Simulation summary

Compound & Space group & Theory & Result \\
\hline
monoclinic CoY$_{3}$Te & P2$_{1}$/m & GGA-PBEsol & unit-cell volume 248.3 Å³; number of formula units Z 2 \\
orthorhombic Ta$_{2}$HfSi$_{6}$ & C222 & r²SCAN & unit-cell volume (18 atoms) 268.0 Å³; volume per atom 14.89 Å³ \\
rhombohedral Sn$_{4}$Ta$_{3}$Hf$_{6}$C$_{6}$ & R-3m & r²SCAN & unit-cell volume (hexagonal axes) 892.1 Å³; number of atoms in the cell 57 \\
monoclinic Cd$_{2}$Zn$_{2}$TeSe$_{2}$S & P2 & PET-OMAD-S (machine-learned potential) & unit-cell volume (8 atoms) 205.2 Å³ \\
orthorhombic Ga$_{3}$Zn & Cmmm & r²SCAN & unit-cell volume (Z = 2) 135.2 Å³; volume per atom 16.90 Å³ \\
CSi5 & Cmc21 & GFN1-xTB (tight binding) & unit-cell volume (Z = 4) 465.2 Å³; volume per atom 19.38 Å³ \\
rhombohedral Ag$_{7}$MgAu$_{4}$Pt$_{4}$ & R3m & EAM (force field) & unit-cell volume (hexagonal axes, 48 atoms) 781.3 Å³ \\
trigonal AlIn$_{5}$As$_{6}$ & P31m & GGA-PBEsol & unit-cell volume 326.1 Å³; number of atoms in the cell 12; volume per atom 27.17 Å³ \\
hexagonal CuCsBr$_{3}$ & P6$_{3}$/mmc & GGA-PBE & unit-cell volume 325.3 Å³; number of formula units Z 2 \\
hexagonal PdUSb & P6$_{3}$/mmc & r²SCAN & unit-cell volume 142.4 Å³; number of formula units Z 2; volume per atom 23.73 Å³ \\
tetragonal GaNi$_{2}$Sc$_{3}$ & P4/mmm & r²SCAN & unit-cell volume (6 atoms) 99.86 Å³; volume per atom 16.64 Å³ \\
tetragonal HgSn$_{4}$SeTe$_{4}$ & I4mm & r²SCAN & unit-cell volume 612.8 Å³; number of formula units Z 2; volume per atom 30.64 Å³ \\
trigonal CeLi$_{2}$N$_{2}$ & P-3m1 & r²SCAN & unit-cell volume (Z = 1) 59.95 Å³; volume per atom 11.99 Å³ \\
Au3NiSn4 & P-3m1 & MACE-MPA-0 (machine-learned potential) & unit-cell volume (Z = 1) 177.0 Å³ \\
FrCuF3 & C2/c & r²SCAN & unit-cell volume 379.8 Å³; number of formula units Z 4; volume per atom 18.99 Å³ \\
UNbO4(OH)2 & Cm & r2SCAN+rVV10 & unit-cell volume (20 atoms) 252.6 Å³ \\